crystal	symmetry	functional	result
Al4SbAs3	P-43m	hybrid DFT (HSE06)	theoretical band gap 1.36 eV
CePdIn5	P4/mmm	DFT (r2SCAN)	states at the Fermi level per eV per atom of its element (Ce 5d) 0.51; states at the Fermi level per eV per atom of its element (Ce 4f) 1.21; states at the Fermi level per eV per atom of its element (Pd 4d) 0.19; states at the Fermi level per eV per atom of its element (In 5s) 0.080; states at the Fermi level per eV per atom of its element (In 5p) 0.27
ordered CaGa0.8Al0.2	P4/mmm	DFT (r2SCAN)	colour CIELAB (L*) 83; colour CIELAB (a*) 6; colour CIELAB (b*) 6; colour CIELAB (C*) 9
Zn4AgPd5	P4/mmm	DFT (r2SCAN)	field gradient Vzz (Ag) -1.50 ×10²¹ V/m²; field gradient's asymmetry (Ag) 0.00